First-principles data

[r2SCAN+rVV10] EuPb2P2 (R-3m, rhombohedral): formation enthalpy = -0.7 eV atom⁻¹